Within r2SCAN+DMFT at 600 K with a fixed double counting, paramagnetic, with an assumed rate for phonons, Mn3Ni9Ga4 in Pm-3m is found to have a resistivity at 600 K by DMFT of 71 μΩ cm and a paramagnet's Seebeck coefficient at 600 K by DMFT of -5 μV/K. Within DFT (r2SCAN), Cu migration by the interstitial mechanism in LaAlO3 (rhombohedral, charge +2, unpaired electrons: 1) (remark: this method missed its lab check) is found to have a migration barrier (in all three dimensions) of 2.04 eV. Au3P11 in Cm was studied in HSE06 + SOC, where its undoped conductivity over relaxation time (best conducting, 600 K) equals 0.00032 ×10¹⁸ per Ω m s, its undoped conductivity over relaxation time (best conducting, 900 K) equals 0.017 ×10¹⁸ per Ω m s, its undoped conductivity over relaxation time (second, 600 K) equals 0.00015 ×10¹⁸ per Ω m s, its undoped conductivity over relaxation time (second, 900 K) equals 0.0082 ×10¹⁸ per Ω m s, its undoped conductivity over relaxation time (third, 600 K) equals 0.00013 ×10¹⁸ per Ω m s and its undoped conductivity over relaxation time (third, 900 K) equals 0.0071 ×10¹⁸ per Ω m s. Ti3CN2 in #71 was studied in DFT-PBEsol, where its bulk modulus equals 290 GPa. Ba6AuSn2 in #14 was studied in DFT (r2SCAN), where its formation energy equals -0.6 eV/atom. PdPt2In4 in #166 was studied in DFT (r2SCAN), where its electrons per atom (filled shells, In 5p) equals 1.8 and its band centre from the Fermi level (filled shells, In 5p) equals -3.48 eV. YAgO2 in #194 was studied in r2SCAN + SOC, where its valence spin splitting equals 0.00 meV, its valence spin splitting coefficient α equals 0.00 eV Å, its conduction spin splitting equals 0.00 meV and its conduction spin splitting coefficient α equals 0.00 eV Å. Zr3GeO8 in #121 was studied in DFT (r2SCAN), where its electron mass (in the ab plane) equals 1.2 m_e and its electron mass (along c) equals 3.8 m_e.